| Compound | Space group | Functional | Remark | Magnetic moment [μB/formula unit] |
|---|---|---|---|---|
| Cr2AsBr2I | Pmm2 | r2SCAN+rVV10 | another spin order may be lower | 6.00 |
| AuGdLa | Amm2 | DFT (r2SCAN) | - | 0.00 |
| Cu6MnMo | P-6m2 | DFT-PBEsol | not the ground state | 3.92 |
| Lu8Y7FeO16(O2)8 | Cm | DFT (r2SCAN) | the magnetic order is undecided | 5.00 |
| ZnCl2 | P3_121 | r2SCAN+rVV10 | - | 0.00 |
| Ga2Os5TaHf2 | R-3m | DFT (r2SCAN) | - | 0.00 |
| VGeSn | Fdd2 | DFT-PBEsol | another spin order may be lower | 0.62 |
| Ti2O3 | Pca2_1 | r2SCAN+U | the magnetic order is undecided | 0.00 |
| MoO2F2 | Cc | DFT (r2SCAN) | - | 0.00 |
| Co3CuLi5Si3O12 | Pc | r2SCAN+U | - | 0.00 |
| GaBe2CuSe4 | I-4 | DFT (r2SCAN) | - | 0.00 |
| Fe3Mn2 | C2/m | DFT (r2SCAN) | doubtful: the cells may be in different spin or electronic states, so their differences needn't come from the stated change; another spin order may be lower | 7.39 |
| AlInSb2 | P-4m2 | r2SCAN+rVV10 | - | 0.00 |
| InCu2Ti2 | P4/mbm | DFT (r2SCAN) | - | 0.00 |
| Sn2FeMgO6 | R3 | hybrid DFT (HSE06) | another spin order may be lower | 4.03 |
| LuO | Fm-3m | DFT (r2SCAN) | - | 0.00 |
| CoRhFeSi | F-43m | HISS | - | 6.0 |
| Ba3Au3Zn2 | Cmcm | DFT-PBEsol | - | 0.00 |
| W2O5 | Pmma | r2SCAN+U | the magnetic order is undecided | 1.99 |
| Cu4GeSiS6 | Pc | hybrid DFT (HSE06) | - | 0.00 |
| Pd5Fe | Cmmm | hybrid DFT (HSE06) | - | 5.26 |
| LiAlB2 | R-3m | DFT (r2SCAN) | - | 0.00 |
| AlCuLi | Imma | DFT (r2SCAN) | - | 0.00 |
| Ca8Ge7AsO24 | P-1 | r2SCANh | - | 1.00 |
| Zn2Pd5Ca | I4/mmm | DFT (r2SCAN) | - | 0.00 |
| ScSi | Pnma | DFT (r2SCAN) | - | 0.00 |
| CuGeSiP3 | Cm | hybrid DFT (HSE06) | - | 0.00 |
| Sn4TiO10 | P-1 | hybrid DFT (HSE06) | - | 0.00 |
| CoNiSi | F-43m | DFT-PBE | another spin order may be lower | 1.39 |
| V2Ba4Se5S3 | P1 | DFT (r2SCAN) | another spin order may be lower | 2.00 |
| CuCo | P-6m2 | WC | - | 1.56 |
| K2Fe2O9As2 | P-1 | r2SCAN+U | - | 0.00 |